Within DFT-r2SCAN, ScCsSe₂ (R3̄m) is found to have a volume of the conventional unit cell (hexagonal axes) of 351.4 Å³ and a number of formula units Z of 3.
Within PET-MAD-S 1.6+D3(BJ) (machine-learned potential), HgIn2Se4 (I-4) is found to have a volume of the conventional unit cell of 400.8 Å³, a number of atoms in the cell of 14 and a volume per atom of 28.63 Å³.